Calculated properties

| compound | symmetry | method | result |
|---|---|---|---|
| RaNiF4 | Cmc21 | r2SCAN+U shifted to the HSE06 gap | long-wavelength refractive index 1.58; ion-clamped dielectric constant 2.51; refractive index at a wavelength of 589 nm 1.59; double refraction at long wavelengths 0.016; birefringence Δn at 589 nm 0.018; Abbe number 77 |
| K4BiNp3O12 | C2/m | r2SCAN shifted to the HSE06 gap | long-wavelength refractive index 2.15; ion-clamped dielectric constant 4.63; refractive index at a wavelength of 589 nm 2.25; double refraction at long wavelengths 0.044; birefringence Δn at 589 nm 0.075; Abbe number 12 |
| Rb2Y2TeSe3 | P3m1 | r2SCAN+rVV10 shifted to the HSE06 gap | long-wavelength refractive index 2.32; ion-clamped dielectric constant 5.38; refractive index at a wavelength of 589 nm 2.50; double refraction at long wavelengths 0.107; birefringence Δn at 589 nm 0.174; direct-transition absorption onset at α = 1 × 10⁴ cm⁻¹ 2.91 eV |
| lithium disulfide | P42/mnm | r2SCAN shifted to the HSE06 gap | long-wavelength refractive index 1.89; ion-clamped dielectric constant 3.59; refractive index at a wavelength of 589 nm 1.95; double refraction at long wavelengths 0.144; birefringence Δn at 589 nm 0.153; Abbe number 23 |
| Li6PbI8 | Fm-3m | r2SCAN+rVV10 shifted to the HSE06 gap | long-wavelength refractive index 2.14; ion-clamped dielectric constant 4.59; refractive index at a wavelength of 589 nm 2.24; Abbe number 17; direct-transition absorption onset at α = 1 × 10⁴ cm⁻¹ 4.04 eV; calculated optical absorption onset relative to E_g 0.36 eV |
| TbH2Br | R-3m | r2SCAN+rVV10 shifted to the HSE06 gap | long-wavelength refractive index 2.26; ion-clamped dielectric constant 5.09; refractive index at a wavelength of 589 nm 2.41; double refraction at long wavelengths 0.150; birefringence Δn at 589 nm 0.248; direct-transition absorption onset at α = 1 × 10⁴ cm⁻¹ 2.69 eV |
| Ge(SO4)2 | C2/m | r2SCAN+rVV10 shifted to the HSE06 gap | long-wavelength refractive index 1.66; ion-clamped dielectric constant 2.75; refractive index at a wavelength of 589 nm 1.67; double refraction at long wavelengths 0.138; birefringence Δn at 589 nm 0.144; Abbe number 67 |
| HoPSeS3 | P-1 | r2SCAN+rVV10 shifted to the HSE06 gap | long-wavelength refractive index 2.36; ion-clamped dielectric constant 5.57; refractive index at a wavelength of 589 nm 2.49; double refraction at long wavelengths 0.190; birefringence Δn at 589 nm 0.216; direct-transition absorption onset at α = 1 × 10⁴ cm⁻¹ 2.60 eV |